Simulation summary

1. YAlCO [P6₃mc]: DFT (PBEsol) calculated E_gap 1.35 eV
2. CaY3In4 [R-3m]: DFT (r2SCAN) calculated E_gap 0.00 eV
3. HfVSnS₆ [R3]: HSE06+D3(BJ) calculated E_gap 0.00 eV
4. Nb2SnC MAX phase [P63/mmc]: DFT (r2SCAN) calculated E_gap 0.00 eV [experiment: band gap = 0 eV (a metal, no gap)]